Computed values

| compound | symmetry | theory | result |
|---|---|---|---|
| hexagonal InYO3 | P63cm | r2SCAN+rVV10 with independent particles and HSE06's gap | Abbe no. 29.4; spread of the absorption onset energy E_onset between polarisations 0.25 eV; IPA optical dielectric constant 3.79; theoretical maximum solar cell efficiency for a film 500 nm thick 0.0 %; linear absorption coefficient at a wavelength of 589 nm 0.00 per μm |
| YCsP2Se6 | P312 | r2SCAN+rVV10 with independent particles and HSE06's gap | Abbe no. 10.7 |
| calcium ferrite-type TiScNaO4 | - | r2SCAN with independent particles and HSE06's gap | Abbe no. 26.1 |
| Cd4BeS5 | I-4 | r2SCAN with independent particles and G0W0's gap | Abbe no. 14.8; spread of the absorption onset energy E_onset between polarisations 0.02 eV; IPA optical dielectric constant 5.09; linear absorption coefficient at a wavelength of 589 nm 0.00 per μm |